First-principles data

Formula, Space group, Theory, Remark, Result
AlAs2Ga5N4, P3m1, MACE-MPA-0 (machine-learned potential), -, unit cell volume 182.7 Å³; number of formula units Z 1
CuMgO5Zn3, Imm2, PBEsol, -, unit cell volume 234.6 Å³; number of formula units Z 2
Br2Pt, R-3, r²SCAN+rVV10, -, unit cell volume (hexagonal axes) 817.6 Å³; number of atoms in the cell 27
Pb3Zn, Fm-3m, PBE, -, unit cell volume 459.6 Å³; number of formula units Z 4; volume per atom 28.73 Å³
B8C4LaNd, I4/mmm, SevenNet-0 (machine-learned potential), not the ground state; doubtful: it relaxed to a cell whose proportions differ from the given one's by over 8%, unit cell volume (Z = 2) 271.1 Å³; volume per atom 9.681 Å³
AlNbO4, Cmmm, MACE-MPA-0 (machine-learned potential), -, unit cell volume 128.4 Å³; number of atoms in the cell 12; volume per atom 10.70 Å³
Pb5CdSe3Te3, P3m1, MACE-MPA-0 (machine-learned potential), -, unit cell volume (Z = 1) 378.7 Å³
Ru5Si3Zr2, R-3m, PBEsol, -, "unit cell volume (hexagonal axes, Z = 3) 422.1 Å³"
Na3La(O2)3, P213, r²SCAN, -, unit cell volume 499.2 Å³; number of formula units Z 4
AgAsLi2, P6_3/mmc, vdW-DF3-opt1, -, unit cell volume 134.7 Å³; number of atoms in the cell 8
Si4TaTi2W, Pmm2, PET-OMat-S (machine-learned potential), -, unit cell volume 122.1 Å³; number of atoms in the cell 8
Bi2Ni, Fm-3m, optB88-vdW, -, unit cell volume (12 atoms) 297.1 Å³
CsO3RbSn2, R-3m, r²SCAN+D3(BJ), -, unit cell volume (hexagonal axes) 513.3 Å³; number of formula units Z 3; volume per atom 24.44 Å³
AsNa, P2_12_12_1, r²SCAN, -, unit cell volume (Z = 8) 385.6 Å³
AlInN2, R3m, PBE, -, unit cell volume (hexagonal axes) 158.9 Å³; number of formula units Z 3; volume per atom 13.25 Å³
Fe7Rh2Al, P4/mmm, PBEsol, -, unit cell volume 118.1 Å³; number of formula units Z 1
HfOZr3, Pm-3m, MACE-MPA-0 (machine-learned potential), -, unit cell volume 93.85 Å³; number of atoms in the cell 5
Ag2CuNbSe4, I222, r²SCAN, -, unit cell volume 394.4 Å³; number of atoms in the cell 16
AgCu2PS4, Pmn21, PET-OMat-S (machine-learned potential), -, unit cell volume 301.2 Å³; number of formula units Z 2
GeNiPt, P4/nmm, r²SCAN, -, unit cell volume (Z = 2) 88.98 Å³
NiPS3, C2/m, r²SCAN+rVV10, -, unit cell volume 369.8 Å³; number of atoms in the cell 20
CuHg2InS4, I-4, r²SCAN, -, unit cell volume 376.0 Å³; number of atoms in the cell 16; volume per atom 23.50 Å³
KCrCl3, Pm-3m, PBEsol, -, unit cell volume 115.7 Å³; number of atoms in the cell 5
ErO4V, I4_1/amd, rev-vdW-DF2, -, unit cell volume (24 atoms) 313.7 Å³